Simulation summary

| Formula | Space group | Functional | Result |
|---|---|---|---|
| As1 I1 Pb1 Sr1 | Pmm2, no. 25 | PET-MAD-S 1.6+D3(BJ) (machine-learned potential) | unit cell volume (4 atoms) 184.6 Å³ |
| ScAuSi | P21/m | DFT (r2SCAN) | cell volume V (Z = 6) 312.1 Å³ |
| rock salt beryllium oxide | - | DFT (r2SCAN) | conventional cell volume 47.44 Å³; number of formula units Z 4 |
| Nb1 Si1 V1 | Pnma, no. 62 | DFT (r2SCAN) | volume of the conventional unit cell (12 atoms) 175.8 Å³; volume per atom 14.65 Å³ |
| K4 Se8 Sn3 | Ccce, no. 68 | DFT (r2SCAN) | unit cell volume (60 atoms) 1925 Å³; volume per atom 32.08 Å³ |
| Nb1 O6 Rb2 Ta1 | Imm2, no. 44 | hybrid DFT (HSE06) | cell volume 270.4 Å³; number of atoms in the cell 20 |
| Cd1 In1 Li1 Te3 | P1, no. 1 | DFT (r2SCAN) | cell volume (6 atoms) 203.5 Å³ |
| Sr2ZrTaO6 | Fm-3m | hybrid DFT (HSE06) | cell volume V 543.7 Å³; number of atoms in the cell 40 |
| C4H8Cl2GeO2 | C2/c, no. 15 | r²SCAN+rVV10 | conventional cell volume 745.3 Å³; number of formula units Z 4 |
| Mo2 O6 Sc1 | P21, no. 4 | r²SCAN+U | unit cell volume (18 atoms) 209.3 Å³ |
| ordered TlBr0.8I0.2 | C2/m, no. 12 | DFT (r2SCAN) | unit-cell volume (20 atoms) 768.8 Å³ |
| Ag1 O2 Y2 | I4/mmm, no. 139 | hybrid DFT (HSE06) | volume of the conventional unit cell (Z = 2) 183.3 Å³ |
| CrWN2 | Pmm2 | DFT (r2SCAN) | unit cell volume (4 atoms) 36.70 Å³; volume per atom 9.175 Å³ |
| γ-ZrH | P42/mmc | DFT (r2SCAN) | unit-cell volume (4 atoms) 52.39 Å³ |
| B1 V2 | Fddd, no. 70 | DFT (r2SCAN) | cell volume V 500.2 Å³; number of formula units Z 16; volume per atom 10.42 Å³ |
| La2Al7 | P-3m1 | DFT (r2SCAN) | cell volume 190.7 Å³; number of formula units Z 1; volume per atom 21.19 Å³ |